DFT (r2SCAN) predicts that Ca3Sb5AsO18 (P321) has a unit cell volume (Z = 1) of 331.8 Å³.

PET-OMAD-S (machine-learned potential) predicts that Cu3AuBr4 (I4/mmm) has a unit cell volume (Z = 2) of 313.4 Å³.

r²SCAN+U predicts that CuMgFeO3 (P21/m) has a unit cell volume (48 atoms) of 514.1 Å³.

DFT (r2SCAN) predicts that SrPdSn3 (I4mm) has a unit cell volume (10 atoms) of 263.5 Å³.